Computed values

formula & symmetry & method & result \\
\hline
HgZnTe2 & I-42d & r²SCAN+rVV10 & vibrational free energy (50 K) 17 meV/atom; vibrational free energy (100 K) 9 meV/atom; vibrational free energy (200 K) -23 meV/atom; vibrational free energy (298 K) -67 meV/atom; vibrational free energy (600 K) -244 meV/atom; vibrational free energy (1000 K) -539 meV/atom \\
Mg2NCl & R-3m & r2SCAN meta-GGA & field gradient Vzz (Mg) 2.00 ×10²¹ V/m²; field gradient's asymmetry (Mg) 0.00; quadrupole coupling size (Mg) 9.63 MHz; highest NQR line (Mg) 2.89 MHz; field gradient Vzz (N) 0.96 ×10²¹ V/m²; field gradient's asymmetry (N) 0.00 \\